Computed values

| Formula | Symmetry | System | Method | Remark | Total density-of-states effective mass at room temperature [m0] | 300 K effective density of states of the band [×10¹⁹ per cm³] | S (model, 1e18 cm⁻³, 300 K) [μV K⁻¹] | Modelled peak thermoelectric power factor at room temperature [μW/(cm K²)] | Optical dielectric constant | Static dielectric constant |
|---|---|---|---|---|---|---|---|---|---|---|
| rock-salt magnesium sulphide | Fm-3m, No. 225 | holes | PBEsol on HSE06 bands + spin-orbit coupling | The power factor isn't converged with the carriers' mesh of wavevectors | 2.2 | 7.9 | 560 | 7.4 | 4.90 | 15.0 |
| beta-tellurium trioxide | - | holes | PBEsol on HSE06 bands | At their thermal speed the carriers would travel less than 0.5 nm between collisions, so transport in bands, which the calculation assumes, doesn't hold | 9.2 | 70 | 700 | 8.6 | 4.30 | 12.9 |
| alpha-gallium(III) nitride | - | holes | PBEsol on HSE06 bands + spin-orbit coupling | - | 2.1 | 7.5 | 560 | 29 | 5.20 | 9.8 |
| tetragonal GeSi3 | P-4m2, No. 115 | electrons | PBEsol on HSE06 bands | - | 0.36 | 0.55 | -290 | 35 | 12.2 | 12.2 |